Sc2Pt2BiSb (scandium platinum bismuth antimonide) (P-4m2) / PET-OMAD-S (machine-learned potential) / bulk modulus: 112 GPa
Ba2Ir2Sn2N (C2/m) / DFT (r2SCAN) / bulk modulus: 57 GPa
intermetallic TcIr (P-6m2) / DFT (r2SCAN) / bulk modulus: 362 GPa
kesterite Cu2BeSnSe4 / DFT (r2SCAN) / bulk modulus: 68 GPa
Ca3Mg4Sn4 (Immm) / r²SCAN+rVV10 / bulk modulus: 46 GPa
Zn6FeGaO9 (zinc iron gallium oxide) (P63/mmc) / r²SCAN+U / bulk modulus: 164 GPa
FrKI2 (R-3m) / DFT (PBEsol) / bulk modulus: 11 GPa
Ag2NiO3 (C2/m) / r²SCAN+U / bulk modulus: 138 GPa